{"formula": "Y4Pt2O", "sg": "P21/m", "xc": "DFT-r2SCAN", "absorptive part of the interband relative permittivity at 3 eV": 6.4, "absorptive part of the interband relative permittivity at 5 eV": 6.7}
{"formula": "HfNb5Mo4", "sg": "P4/mmm", "xc": "DFT-r2SCAN", "absorptive part of the interband relative permittivity at 0.5 eV": 122, "absorptive part of the interband relative permittivity at 0.75 eV": 79, "absorptive part of the interband relative permittivity at 1 eV": 47, "absorptive part of the interband relative permittivity at 1.25 eV": 29, "absorptive part of the interband relative permittivity at 1.5 eV": 25, "absorptive part of the interband relative permittivity at 2 eV": 26}
{"formula": "Pt3Sn2Bi", "sg": "Cmcm", "xc": "DFT-r2SCAN", "absorptive part of the interband relative permittivity at 0.5 eV": 146, "absorptive part of the interband relative permittivity at 0.75 eV": 64, "absorptive part of the interband relative permittivity at 1 eV": 40, "absorptive part of the interband relative permittivity at 1.25 eV": 34, "absorptive part of the interband relative permittivity at 1.5 eV": 26, "absorptive part of the interband relative permittivity at 2 eV": 18}
{"formula": "Ba2NiP2", "sg": "C2/m", "xc": "r²SCAN+rVV10", "absorptive part of the interband relative permittivity at 3 eV": 8.4, "absorptive part of the interband relative permittivity at 5 eV": 6.9}